Computed values

Mo5Ge3C [P63/mcm]
functional: DFT-r2SCAN
vibrational entropy (50 K): 14.4 J/(mol K)
vibrational entropy (100 K): 67.5 J/(mol K)
vibrational entropy (200 K): 171.0 J/(mol K)
vibrational entropy (298 K): 246.6 J/(mol K)
vibrational entropy (600 K): 393.3 J/(mol K)
vibrational entropy (1000 K): 505.8 J/(mol K)